When thallium aluminum sulfide (TlAl3S5) (C2/m, no. 12) is calculated with DFT (r2SCAN), the convex hull distance ΔE_hull is 42 meV/atom, the cohesive energy of the solid is 4.21 eV atom⁻¹, the D_calc is 4.19 g/cm3 and the formation enthalpy with spin-orbit coupling is -1.119 eV atom⁻¹.

We ran r2SCAN+rVV10 on barium magnesium gold antimonide (Ba2MgAu3Sb4) (P-4m2, no. 115) and found that its real permittivity ε′ at 633 nm is 9.4 and its imaginary part of the dielectric function at 633 nm is 14.